Mg3Pt6CoNi2 in C2/m was studied in GAM (remark: doubtful: it relaxed to a cell whose proportions differ from the given one's by over 8%), where its density of states within about 0.4 eV of the Fermi level equals 0.919 states/eV per atom, its spin polarisation near the Fermi level equals -62.23 % and its largest spin moment on one atom equals 2.167 μB.

BeZnTe2 in P-4m2 (+1.6% uniaxial strain parallel to [110]) was studied in DFT-PBEsol, where its lowest optical phonon at the zone centre (negative if imaginary) equals 71.47 cm⁻¹, its mean electronic relative permittivity equals 8.236, its mean lattice thermal conductivity at 300 K equals 20.55 W/(m K), its lattice thermal conductivity across the c axis at 300 K equals 21.68 W/(m K), its lattice thermal conductivity along the c axis at 300 K equals 18.29 W/(m K) and its mean lattice thermal conductivity at 300 K with a single isotope of each element equals 22.35 W/(m K).

Interstitial silicon in two-layer pseudowollastonite (CaSiO3) (Δμ at the growth limit of lowest defect ΔHf) was studied in r2SCAN with HSE06 band edges (remark: further charges may be stable), where its formation energy with Fermi level in mid gap equals 2.17 eV.

Pb2In(PO4)(P2O7) in P2_1/c was studied in r2SCAN shifted to the HSE06 gap, where its refractive index at 589 nm (along b) equals 1.83, its refractive index at 589 nm (perpendicular to the ab plane) equals 1.84 and its refractive index at 589 nm (along a) equals 1.86.

KNp2Cl8 in P-1 was studied in r2SCAN+U, where its field gradient Vzz (K) equals -0.90 ×10²¹ V/m², its field gradient's asymmetry (K) equals 0.17, its quadrupole coupling size (K) equals 1.32 MHz and its highest NQR line (K) equals 0.661 MHz.

Within DFT-r2SCAN, Y4Ag2In5 in P2/m is found to have an elastic constant (C11) of 119 GPa, an elastic constant (C12) of 43.3 GPa, an elastic constant (C13) of 49.2 GPa, an elastic constant (C22) of 68.8 GPa, an elastic constant (C23) of 55.9 GPa and an elastic constant (C33) of 112 GPa.

Ca3PN in Pnma (at T = 300 K) was studied in DFT-r2SCAN, where its median free path (heat carriers) equals 15 nm, its median speed (heat carriers) equals 3.3 km/s and its median lifetime (heat carriers) equals 5.1 ps.

The (110) surface of TiTaNbIr in F-43m (11.2 Å film) was studied in DFT-HSE06, where its computed band gap equals 0.00 eV.